DFT results

N on O's site next to Nb on Zr's site in monoclinic ZrO2 (P21/c) was studied in HSE06, where its total spin moment for q = +3 equals 1 μB, its total spin moment for q = 0 equals 0 μB, its total spin moment for q = -1 equals 1 μB and its total spin moment for q = -2 equals 2 μB.
Ga on Si's site next to Hf on Si's site in α-quartz SiO2 (P3221) was studied in HSE06 (remark: Ga_Si–Hf_Si(-1) is lower with its parts further apart), where its total spin moment for q = -1 equals 0 μB.